Simulation summary

According to DFT (r2SCAN), TiPtAu (P4/nmm) has a unit-cell volume of 97.09 Å³ and a number of atoms in the cell of 6. At the DFT (r2SCAN) level, In₃Ga₃Sn (P6₃/m) shows a unit-cell volume of 325.6 Å³ and a number of atoms in the cell of 14. At the DFT (PBEsol) level, MoRu₂ (P6₃/mmc) shows a unit-cell volume (6 atoms) of 83.90 Å³. According to PBEsol+D3(BJ), Ba₂C (P4/nmm) has a unit-cell volume of 254.7 Å³ and a number of formula units Z of 2. According to PET-OMat-S+D3(BJ) (machine-learned potential), Be₃B₂O₆ (P4₂/mnm) has a unit-cell volume (Z = 2) of 153.0 Å³. At the DFT (r2SCAN) level, pyrite-type RhO₂ shows a unit-cell volume (Z = 4) of 113.5 Å³. According to PW91, VSnS₄ (Cmmm) has a unit-cell volume (Z = 2) of 257.9 Å³. According to DFT (r2SCAN), Hf2CSn MAX phase (P63/mmc) has a unit-cell volume (8 atoms) of 138.6 Å³ and a volume per atom of 17.32 Å³. According to DFT (r2SCAN), Zr6Cu5Al (Immm) has a unit-cell volume (Z = 2) of 425.0 Å³. According to WC, YWAs₃ (P2₁/m) has a unit-cell volume (10 atoms) of 293.8 Å³ and a volume per atom of 29.38 Å³. At the hybrid DFT (HSE06) level, stannite Cu₂HgSiTe₄ (I4̄2m) shows a unit-cell volume (16 atoms) of 450.9 Å³ and a volume per atom of 28.18 Å³. At the DFT (PBEsol) level, Ni2SiP3 (P21) shows a unit-cell volume of 160.3 Å³ and a number of atoms in the cell of 12.